Calculated properties

- tetragonal ZrScSb₂ in I4₁/amd: r2SCAN+rVV10 scandium electric field gradient (Vzz) 0.21 ×10²¹ V/m², electric field gradient asymmetry η at the scandium nucleus 0.00, unsigned quadrupole coupling constant (QCC) of Sc 1.09 MHz, highest NQR transition frequency for Sc 0.234 MHz, zirconium electric field gradient (Vzz) 0.25 ×10²¹ V/m², electric field gradient asymmetry η at the zirconium nucleus 0.00
- rhombohedral NiZnY₂O₆ in R-3: HSE high-frequency dielectric constant 6.10, refractive index (RI) 2.47, n_max − n_min 0.002, sub-bandgap reflectance 0.180, electronic polarisability 16.1 Å³ per formula unit
- cubic PbAgRb₂F₆ in Fm-3m: r²SCAN mean ε2 over 800–2500 nm (interband only, no Drude term) 3.7
- cubic CdPdCs₂H₆ in Fm-3m: HSE calculated energy band gap 1.98 eV
- Zr2Co2SnTe in P-4m2, temperature: 300, mass of: Co, mass: 192.2: Boltzmann equation in PET-MAD, on a structure that the potential relaxed and DFT didn't, with Co's mass set to 192.2 off-diagonal share of the phonon thermal conductivity at 300 K (BTE, machine-learned force field, mass of one atomic species changed) 1.09 %, relative contribution of four-phonon processes to the scattering of heat-carrying modes at 300 K, from the Boltzmann transport equation with a machine-learned potential and one element's atomic mass modified 5.2 %, mean free path above which phonons carry half of the heat at 300 K (Boltzmann transport equation, machine-learned potential, altered mass for one element) 24.3 nm, phonon BTE thermal conductivity in the a direction at 300 K from an ML potential with a modified mass for one atomic species 13.09 W/m-K, BTE-calculated LTC along the b axis at 300 K using a machine-learned force field with one element assigned a different mass 13.09 W/m-K, phonon thermal conductivity in the c direction at 300 K from the Boltzmann transport equation using a machine-learned interatomic potential, with one element's mass altered 13.55 W/m-K
- orthorhombic PtRbGe₂ in Cmcm: r²SCAN rubidium electric field gradient (Vzz) -4.98 ×10²¹ V/m², electric field gradient asymmetry η at the rubidium nucleus 0.64, unsigned quadrupole coupling constant (QCC) of Rb 16.1 MHz, highest NQR transition frequency for Rb 8.58 MHz, germanium electric field gradient (Vzz) -2.48 ×10²¹ V/m²
- MgZr3NiIr2Al2 in Amm2: r²SCAN orbital-resolved DOS at EF for Zr 4d (eV⁻¹ per Zr atom) 0.72, orbital-resolved DOS at EF for Ni 3d (eV⁻¹ per Ni atom) 0.40, orbital-resolved DOS at EF for Ir 5d (eV⁻¹ per Ir atom) 0.36, orbital-resolved DOS at EF for Al 3p (eV⁻¹ per Al atom) 0.43
- cubic GaRhRuHf in F-43m: HISS bulk elastic modulus 231 GPa
- tetragonal Mg₂SrBaF₈ in I-4: r2SCAN shifted to the HSE06 gap real part of the refractive index at 589 nm with the electric field perpendicular to c 1.43, index of refraction for c-polarized light (589 nm) 1.44
- Fe4Pd3Ni in I4/mmm, +1.6% biaxial strain in the (001) plane: PBEsol+DMFT calculated energy band gap 0.00 eV
- Rb(N2)(N3) in Pmmn: r2SCAN+rVV10 hull distance 20 meV per atom, E_coh 4.29 eV/atom, mass per unit volume 2.32 g/cm^3
- rhombohedral Pt₄Zr₃ in R-3: r²SCAN imaginary dielectric function ε2 (interband only) at 0.5 eV 79, imaginary dielectric function ε2 (interband only) at 0.75 eV 58, imaginary dielectric function ε2 (interband only) at 1 eV 39, imaginary dielectric function ε2 (interband only) at 1.25 eV 30, imaginary dielectric function ε2 (interband only) at 1.5 eV 27, imaginary dielectric function ε2 (interband only) at 2 eV 21